DFT results

[r2SCAN] sulvanite copper niobium sulfide: cell volume V (8 atoms) = 164.9 Å³
[r2SCAN+D4] C3H6PN (space group P1): cell volume V = 123.0 Å³, number of atoms in the cell = 11
[HSE06] intermetallic NbW2Mo8 (space group C2/m): cell volume V (Z = 2) = 344.6 Å³
[r2SCAN] orthorhombic PdTi martensite: cell volume V (4 atoms) = 61.93 Å³